Cd3Se2S (space group Imm2) by PET-MAD-S 1.6 (machine-learned potential) => cell volume 331.3 Å³, number of atoms in the cell 12, volume per atom 27.61 Å³
Ho2MgGeO6 (space group Pmc2_1) by HSE06 => cell volume (20 atoms) 246.8 Å³
BaZn2 (space group P6/mmm) by r²SCAN => cell volume (Z = 1) 84.66 Å³
Cs8Mo3O12(AsO4) (space group P21) by r2SCAN+U => cell volume 1293 Å³, number of formula units Z 2
HfSc2Zn3 (space group P4/mmm) by LDA => cell volume 100.6 Å³, number of formula units Z 1, volume per atom 16.77 Å³
Ni4LiSb (space group C2/m) by r²SCAN => cell volume 144.3 Å³, number of atoms in the cell 12, volume per atom 12.02 Å³
AgAu5P (space group P4/mmm) by PET-OMat-S (machine-learned potential) => cell volume 127.5 Å³, number of formula units Z 1
Ti2SiPTe2 (space group P-4m2) by HSE06+D3(BJ) => cell volume (Z = 1) 109.6 Å³
Mo4Cr (space group P-1) by PET-OMat-S (machine-learned potential) => cell volume (5 atoms) 75.02 Å³, volume per atom 15.00 Å³
PtNi2Si2 (space group P4/mbm) by r²SCAN => cell volume (Z = 2) 120.8 Å³
LaAu2Ge2 (space group I4/mmm) by RPBE => cell volume (10 atoms) 220.2 Å³
M'-type dysprosium orthotantalate by CHGNet 0.3.0 (machine-learned potential) (remark: not the ground state) => cell volume 151.2 Å³, number of formula units Z 2
CsRbAuP (space group P21/m) by GGA-PBEsol => cell volume 254.5 Å³, number of formula units Z 2, volume per atom 31.81 Å³
Mg6S2Se3Te (space group P3m1) by GGA-PBEsol => cell volume (Z = 1) 311.5 Å³
ordered Si0.5Sn0.5 (space group P6_3mc) by GFN1-xTB (tight binding) => cell volume 110.0 Å³, number of atoms in the cell 4
TiAgIn2 (space group P4/mmm) by r²SCAN => cell volume (4 atoms) 77.84 Å³, volume per atom 19.46 Å³